At the r2SCAN meta-GGA level, Sn on Ge's site next to interstitial F in zinc-blende SiGe (space group F-43m) (an ordered alloy) (remark: Sn_Ge–F_i(0) may not be converged) shows a metastable donor level (0/+1) above Ev of 0.30 eV and a metastable acceptor level (-1/0) above Ev of 0.03 eV. According to HSE06 hybrid DFT, the Si_{Sc}-F_{O} associate in C-type scandia has a metastable double acceptor level (-2/-1) above Ev of 5.29 eV and a metastable double acceptor level (-2/-1) below Ec of 0.41 eV. According to r2SCAN meta-GGA, the Y_{Hf}-F_{O} associate in HfSiO4 (hafnium silicate) (space group I41/amd, No. 141) has a metastable acceptor level (-1/0) above Ev of 5.76 eV. According to PBE0, C on La's site in hexagonal La2O3 (space group P-3m1) (remark: C_La(-3) can rearrange into a lower defect; C_La can rearrange into a lower defect; the host may rearrange around C_La(-3)) has a metastable triple acceptor level (-3/-2) above Ev of 3.98 eV. At the PBE0 level, the H_{i}-Vac_{Y} associate in C-type yttria shows a metastable double acceptor level (-2/-1) above Ev of 1.88 eV. At the r2SCAN meta-GGA level, the S_{O}-Al_{Ga} associate in beta-gallium(III) oxide (space group C2/m, No. 12) shows a metastable triple donor level (+2/+3) above Ev of -0.16 eV, a metastable double donor level (+1/+2) above Ev of 0.89 eV and a metastable donor level (0/+1) above Ev of 0.46 eV. According to HSE06 hybrid DFT, As on N's site next to C on Ga's site in wurtzite GaN (space group P63mc) (remark: As_N–C_Ga(+5) may not be converged; As_N–C_Ga can rearrange into a lower defect) has a metastable transition level (+4/+5) above Ev of 0.64 eV and a metastable transition level (+4/+5) below Ec of 2.56 eV. According to r2SCAN meta-GGA, the Sr_{Zr}-F_{O} associate in monoclinic zirconium dioxide has a metastable acceptor level (-1/0) above Ev of 0.29 eV. According to HSE06 hybrid DFT, C on Si's site next to interstitial O in α-quartz SiO2 (space group P3221) (remark: C_Si–O_i(-2) is lower with its parts further apart) has a metastable double acceptor level (-2/-1) above Ev of 4.67 eV and a metastable double acceptor level (-2/-1) below Ec of 3.12 eV. According to r2SCAN meta-GGA, W_{Hf} in HfZrO4 (HZO) (space group Pc, No. 7) (an ordered alloy) (remark: some electrons of W_Hf(-3) may be the host's own) has a metastable triple acceptor level (-3/-2) above Ev of 4.12 eV. At the HSE06 hybrid DFT level, Sn on Zn's site next to Sn on Zn's site in wurtzite ZnO (space group P63mc) (remark: Sn_Zn–Sn_Zn(+4) may not be converged) shows a metastable transition level (+3/+4) above Ev of 1.53 eV and a metastable transition level (+3/+4) below Ec of 1.00 eV. According to r2SCAN meta-GGA, the Sr_{Hf}-Al_{Hf} associate in monoclinic hafnia (remark: the host may rearrange around Al_Hf–Sr_Hf(-1)) has a metastable double acceptor level (-2/-1) above Ev of 1.06 eV. At the HSE06 hybrid DFT level, Si_{Al} in theta-aluminum oxide shows a metastable donor level (0/+1) above Ev of 6.24 eV, a metastable donor level (0/+1) below Ec of 0.33 eV, a metastable acceptor level (-1/0) above Ev of 6.13 eV and a metastable acceptor level (-1/0) below Ec of 0.44 eV. At the r2SCAN meta-GGA level, B on Al's site next to C on N's site in wurtzite AlN (space group P63mc) shows a metastable double donor level (+1/+2) above Ev of 0.36 eV and a metastable donor level (0/+1) above Ev of 0.60 eV. At the HSE06 hybrid DFT level, the Na_{Cd}-Na_{Cd} associate in zinc-blende cadmium telluride (space group F-43m, No. 216) shows a metastable double acceptor level (-2/-1) above Ev of 0.41 eV and a metastable double acceptor level (-2/-1) below Ec of 1.11 eV.